DFT results

| crystal | space group | method | heat capacity Cv at 50 K [J/(mol K)] | heat capacity Cv at 100 K [J/(mol K)] | heat capacity Cv at 200 K [J/(mol K)] | heat capacity Cv at 298 K [J/(mol K)] | heat capacity Cv at 600 K [J/(mol K)] | heat capacity Cv at 1000 K [J/(mol K)] |
|---|---|---|---|---|---|---|---|---|
| trirutile magnesium tantalate (MgTa2O6) | - | r²SCAN | 23.4 | 62.1 | 129.6 | 166.5 | 206.1 | 217.8 |
| BaGe2HfO7 | #5 | r²SCAN | 38 | 96 | 168 | 207 | 252 | 265 |